Simulation summary

Within DFT (r2SCAN), Zr2Ga (P63/mmc) is found to have a formation energy relative to the convex hull of 40 meV/atom, an E_coh of 5.23 eV atom⁻¹, a density of states at the Fermi energy of 0.94 per eV per atom, a γ_bare of 6.63 mJ/(mol K²) and a D_calc of 6.99 g/cm3.
Within DFT (r2SCAN), TaMn2Ga5 (I4/mmm) is found to have a formation energy relative to the convex hull of 62 meV/atom, an E_coh of 3.74 eV atom⁻¹, a density of states at the Fermi energy of 0.41 per eV per atom, a γ_bare of 7.68 mJ/(mol K²), a D_calc of 9.03 g/cm3 and an E_form (SOC) of -0.162 eV atom⁻¹.
Within DFT (r2SCAN), WMn4Al (F-43m) is found to have a formation energy relative to the convex hull of 183 meV/atom, an E_coh of 4.02 eV atom⁻¹, a density of states at the Fermi energy of 0.84 per eV per atom, a γ_bare of 11.88 mJ/(mol K²), a D_calc of 9.41 g/cm3 and an E_form (SOC) of 0.065 eV atom⁻¹.
Within DFT (r2SCAN), WCrAl2 (F-43m) is found to have a formation energy relative to the convex hull of 171 meV/atom, an E_coh of 4.68 eV atom⁻¹, a density of states at the Fermi energy of 0.08 per eV per atom, a γ_bare of 0.76 mJ/(mol K²), a D_calc of 8.76 g/cm3 and an E_form (SOC) of -0.005 eV atom⁻¹.
Sc3P2Se (P63/mmc) was studied in DFT (r2SCAN), where its formation energy relative to the convex hull equals 0.0 meV/atom, its E_coh equals 5.39 eV atom⁻¹, its density of states at the Fermi energy equals 0.25 per eV per atom, its γ_bare equals 3.60 mJ/(mol K²) and its D_calc equals 3.94 g/cm3.
Within DFT (r2SCAN), Ca2Rh3PdAs4 (P-4m2) is found to have a formation energy relative to the convex hull of 63 meV/atom, an E_coh of 4.42 eV atom⁻¹, a density of states at the Fermi energy of 0.58 per eV per atom, a γ_bare of 13.6 mJ/(mol K²) and a D_calc of 7.23 g/cm3.
La2AgGa3 (P3m1) was studied in DFT (r2SCAN), where its formation energy relative to the convex hull equals 56 meV/atom, its E_coh equals 3.84 eV atom⁻¹, its density of states at the Fermi energy equals 0.18 per eV per atom, its γ_bare equals 2.64 mJ/(mol K²) and its D_calc equals 6.85 g/cm3.
Within DFT (r2SCAN), Mg3Pd12Sn (P4/mmm) is found to have a formation energy relative to the convex hull of 12 meV/atom, an E_coh of 4.07 eV atom⁻¹, a density of states at the Fermi energy of 0.78 per eV per atom, a γ_bare of 29.6 mJ/(mol K²), a D_calc of 9.89 g/cm3 and an E_form (SOC) of -0.462 eV atom⁻¹.
Ca2MgZn4Si3 (P-4m2) was studied in DFT (r2SCAN), where its formation energy relative to the convex hull equals 43 meV/atom, its E_coh equals 2.91 eV atom⁻¹, its density of states at the Fermi energy equals 0.19 per eV per atom, its γ_bare equals 4.6 mJ/(mol K²) and its D_calc equals 4.06 g/cm3.
Pt3Cu7 (C2/m) was studied in DFT (r2SCAN), where its formation energy relative to the convex hull equals 10 meV/atom, its E_coh equals 4.58 eV atom⁻¹, its density of states at the Fermi energy equals 0.36 per eV per atom, its γ_bare equals 8.6 mJ/(mol K²), its D_calc equals 13.45 g/cm3 and its E_form (SOC) equals -0.144 eV atom⁻¹.
La5Y2In (Fmm2) was studied in DFT (r2SCAN), where its formation energy relative to the convex hull equals 26 meV/atom, its E_coh equals 3.96 eV atom⁻¹, its density of states at the Fermi energy equals 1.44 per eV per atom, its γ_bare equals 27.28 mJ/(mol K²) and its D_calc equals 6.08 g/cm3.
Within DFT (r2SCAN), LaPtIn3 (I4mm) is found to have a formation energy relative to the convex hull of 34 meV/atom, an E_coh of 4.11 eV atom⁻¹, a density of states at the Fermi energy of 0.47 per eV per atom, a γ_bare of 5.50 mJ/(mol K²), a D_calc of 9.06 g/cm3 and an E_form (SOC) of -0.738 eV atom⁻¹.